Computed values

At the r2SCAN+rVV10 level, rhombohedral Sc3Te4 (R-3m) shows a rigidity modulus of 22 GPa and a Young's modulus (Y) of 55 GPa.

According to r2SCAN meta-GGA, orthorhombic Mn2AuTe6 (Pnnm) has a rigidity modulus of 19 GPa and a Young's modulus (Y) of 47 GPa.

At the r2SCAN meta-GGA level, SrMg2Cu2 (C2/m) shows a rigidity modulus of 21.1 GPa, a Young's modulus (Y) of 54.0 GPa, a Poisson ratio (ν) of 0.28, a crystal density of 3.80 g/cc, a modulus of hydrostatic compression of 40.0 GPa and a universal anisotropy factor AU of 0.30.

According to r2SCAN meta-GGA, tetragonal ordered Ta0.5Nb0.5Mo3 (P4/mmm) has a rigidity modulus of 110 GPa, a Young's modulus (Y) of 288 GPa, a Poisson ratio (ν) of 0.31, a crystal density of 10.9 g/cc, a modulus of hydrostatic compression of 254 GPa and a universal anisotropy factor AU of 0.37.

According to r2SCAN meta-GGA, monoclinic TlGeTe2 (P21/c) has a rigidity modulus of 7 GPa and a Young's modulus (Y) of 18 GPa.

At the r2SCAN meta-GGA level, tetragonal Ti4TaC4 (I4/m) shows a rigidity modulus of 160 GPa, a Young's modulus (Y) of 389 GPa, a Poisson ratio (ν) of 0.21, a crystal density of 6.78 g/cc, a modulus of hydrostatic compression of 227 GPa and a universal anisotropy factor AU of 0.09.

According to r2SCAN+rVV10, triclinic C15H8BrNS2 (P-1) has a rigidity modulus of 4.8 GPa, a Young's modulus (Y) of 12.7 GPa, a Poisson ratio (ν) of 0.32, a crystal density of 1.82 g/cc, a modulus of hydrostatic compression of 11.0 GPa and a universal anisotropy factor AU of 9.0.

At the r2SCAN meta-GGA level, orthorhombic V2RuGe6 (C222) shows a rigidity modulus of 100 GPa and a Young's modulus (Y) of 246 GPa.

At the r2SCAN meta-GGA level, orthorhombic Zr3GeN (Cmcm) shows a rigidity modulus of 97 GPa and a Young's modulus (Y) of 243 GPa.

According to r2SCAN meta-GGA, ScIrGa3 (Pm-3m) has a rigidity modulus of 59.8 GPa, a Young's modulus (Y) of 157 GPa, a Poisson ratio (ν) of 0.31, a crystal density of 9.20 g/cc, a modulus of hydrostatic compression of 138 GPa and a universal anisotropy factor AU of 0.39.

According to r2SCAN meta-GGA, hexagonal Ba2Au2SnAs (P-6m2) has a rigidity modulus of 24.6 GPa, a Young's modulus (Y) of 63.6 GPa, a Poisson ratio (ν) of 0.29, a crystal density of 7.99 g/cc, a modulus of hydrostatic compression of 48.7 GPa and a universal anisotropy factor AU of 0.24.

According to r2SCAN meta-GGA, orthorhombic ScTa2C3 (Immm) has a rigidity modulus of 217 GPa and a Young's modulus (Y) of 519 GPa.

According to r2SCAN meta-GGA, orthorhombic Nd3Tl5 (Cmcm) has a rigidity modulus of 24.6 GPa, a Young's modulus (Y) of 64.6 GPa, a Poisson ratio (ν) of 0.31, a crystal density of 10.6 g/cc, a modulus of hydrostatic compression of 57.7 GPa and a universal anisotropy factor AU of 0.10.

According to r2SCAN meta-GGA, tetragonal La2CoIr3As4 (P-4m2) has a rigidity modulus of 57.5 GPa, a Young's modulus (Y) of 152 GPa, a Poisson ratio (ν) of 0.33, a crystal density of 10.9 g/cc, a modulus of hydrostatic compression of 145 GPa and a universal anisotropy factor AU of 0.13.

At the r2SCAN meta-GGA level, tetragonal Ca2MgPt3Si4 (P-4m2) shows a rigidity modulus of 43.6 GPa, a Young's modulus (Y) of 116 GPa, a Poisson ratio (ν) of 0.33, a crystal density of 7.43 g/cc, a modulus of hydrostatic compression of 116 GPa and a universal anisotropy factor AU of 0.25.

At the r2SCAN meta-GGA level, tetragonal Fe2Ni3 (P4/mmm) shows a rigidity modulus of 95 GPa and a Young's modulus (Y) of 246 GPa.